Calculated properties

crystal & space group & functional & remark & formation energy referenced to the R3m phases of VSe$_2$H and VS$_2$H [meV per atom] \\
\hline
V$_2$SeS$_3$H$_2$ & No. 6 & HSE12 & doubtful: it includes the strain energy of another functional's geometry & -1.103 \\